Calculated properties

Ir2NiCuAl2 (P4mm) | PET-OMat-S (machine-learned potential) | unit cell volume 155.9 Å³ | number of atoms in the cell 12 | volume per atom 12.99 Å³
Ca3Cu2O4F2 (I4/mmm) | r2SCAN+U | volume of the unit cell 271.3 Å³ | number of formula units Z 2